{"formula": "Ca5MgTe6", "sg": "C2/m", "case": "interstitial Mg, in the growth that favours it most", "xc": "r2SCAN+rVV10 with HSE06 band edges", "remark": "further charges may be stable", "formation energy with Fermi level at valence band top (charge +2) [eV]": -1.14, "formation energy with Fermi level at valence band top (charge +1) [eV]": 0.23, "formation energy with Fermi level at valence band top (charge 0) [eV]": 2.53}
{"formula": "Li4NiHgSn2", "sg": "P-4m2", "xc": "r²SCAN", "volume [Å³/atom]": 16.6}
{"formula": "Zr2TiO6 (zirconium titanium oxide)", "sg": "No. 136", "case": "In(Ti) defect", "xc": "r2SCAN, against HSE06's band edges", "defect's acceptor level, above the valence-band top [eV]": 0.33, "defect's deepest level, from the nearer band edge [eV]": 0.33}
{"formula": "Ag-Zn compound Ag5Zn2", "sg": "No. 2", "xc": "PET-OMat-S (machine-learned potential)", "formation energy [eV/atom]": -0.04}
{"formula": "Na5MoO5", "sg": "C2/m", "xc": "r2SCAN+U shifted to the HSE06 gap", "refractive index at 589 nm (at 39° from a)": 2.00, "refractive index at 589 nm (at 14° from b)": 2.01, "refractive index at 589 nm (at 20° from c)": 2.17}
{"formula": "ZrRhGe (zirconium rhodium germanide)", "sg": "No. 62", "xc": "r²SCAN", "shear modulus [GPa]": 87, "Young's modulus [GPa]": 224}
{"formula": "Fm-3m ThSe(100)/I-42m Cu2CdSiTe4(001) junction", "xc": "r2SCAN+rVV10", "shortest distance across [Å]": 2.71, "interface dipole [eV]": -1.30}
{"formula": "Zr-Ti-In compound Zr4TiIn3", "sg": "No. 139", "xc": "r²SCAN", "field gradient Vzz (Zr) [×10²¹ V/m²]": -2.78, "field gradient's asymmetry (Zr)": 0.56, "quadrupole coupling size (Zr) [MHz]": 11.8, "highest NQR line (Zr) [MHz]": 3.36, "field gradient Vzz (Ti) [×10²¹ V/m²]": -5.51, "field gradient's asymmetry (Ti)": 0.13}